Computed values

Sc4Ga3Si [Pmm2, orthorhombic] by r2SCAN => elastic tensor component C44 49.9 GPa, elastic tensor component C55 50.5 GPa, elastic tensor component C66 93.0 GPa
V2Ru3Si [Cmmm, orthorhombic] by r2SCAN => elastic tensor component C11 433 GPa, elastic tensor component C12 157 GPa, elastic tensor component C13 200 GPa, elastic tensor component C22 437 GPa, elastic tensor component C23 197 GPa, elastic tensor component C33 386 GPa
LaY2Ni4Al2 [C2/m, monoclinic] by r2SCAN => elastic tensor component C11 124 GPa, elastic tensor component C12 69.2 GPa, elastic tensor component C13 75.9 GPa, elastic tensor component C22 158 GPa, elastic tensor component C23 75.7 GPa, elastic tensor component C33 140 GPa
LiYbS2 (lithium ytterbium sulfide) [R-3m, rhombohedral] by r2SCAN => elastic tensor component C11 114 GPa, elastic tensor component C12 30.5 GPa, elastic tensor component C13 26.0 GPa, elastic tensor component C33 75.3 GPa, elastic tensor component C44 20.1 GPa, elastic tensor component C14 -2.2 GPa
chalcopyrite CuBS2 by r2SCAN => elastic tensor component C11 189 GPa, elastic tensor component C12 88.6 GPa, elastic tensor component C13 93.6 GPa, elastic tensor component C33 180 GPa, elastic tensor component C44 87.7 GPa, elastic tensor component C66 96.4 GPa
clinopyroxene MgGeO3 [C2/c] by r2SCAN => elastic tensor component C44 92.5 GPa, elastic tensor component C55 73.3 GPa, elastic tensor component C66 67.2 GPa, elastic tensor component C15 24.0 GPa, elastic tensor component C25 24.8 GPa, elastic tensor component C35 5.3 GPa
KZn2(BO3)Br2 [R32, rhombohedral] by r2SCAN => elastic tensor component C11 89.7 GPa, elastic tensor component C12 36.1 GPa, elastic tensor component C13 20.2 GPa, elastic tensor component C33 31.6 GPa, elastic tensor component C44 6.3 GPa, elastic tensor component C14 3.1 GPa
monoclinic LiYO2 by r2SCAN => elastic tensor component C11 151 GPa, elastic tensor component C12 79.0 GPa, elastic tensor component C13 86.0 GPa, elastic tensor component C22 202 GPa, elastic tensor component C23 97.1 GPa, elastic tensor component C33 192 GPa
Mg6AgAl [I4/mmm, tetragonal] by r2SCAN => elastic tensor component C11 73.7 GPa, elastic tensor component C12 21.7 GPa, elastic tensor component C13 44.8 GPa, elastic tensor component C33 55.9 GPa, elastic tensor component C44 31.6 GPa, elastic tensor component C66 26.2 GPa
BiMoS [C2/m, monoclinic] by r2SCAN+rVV10 => elastic tensor component C44 48.6 GPa, elastic tensor component C55 34.4 GPa, elastic tensor component C66 20.9 GPa, elastic tensor component C15 -15.7 GPa, elastic tensor component C25 -2.0 GPa, elastic tensor component C35 -29.4 GPa
C11H8N2S [P21, monoclinic] by r2SCAN+rVV10 => elastic tensor component C46 1.4 GPa
AgIn [Pmmn, orthorhombic] by r2SCAN => elastic tensor component C44 15.1 GPa, elastic tensor component C55 1.7 GPa, elastic tensor component C66 7.9 GPa
Fe2Ni8Al [C2/m, monoclinic] by r2SCAN => elastic tensor component C46 2.7 GPa
PtCu3 [I4/mmm, tetragonal] by r2SCAN => elastic tensor component C11 234 GPa, elastic tensor component C12 161 GPa, elastic tensor component C13 171 GPa, elastic tensor component C33 225 GPa, elastic tensor component C44 86.5 GPa, elastic tensor component C66 81.7 GPa
Bi14PdBr16 [P-1, triclinic] by r2SCAN+rVV10 => elastic tensor component C24 2.2 GPa, elastic tensor component C25 -2.0 GPa, elastic tensor component C26 0.1 GPa, elastic tensor component C34 1.5 GPa, elastic tensor component C35 0.7 GPa, elastic tensor component C36 2.1 GPa
YSc2N3 [Immm] by r2SCAN => elastic tensor component C44 149 GPa, elastic tensor component C55 136 GPa, elastic tensor component C66 155 GPa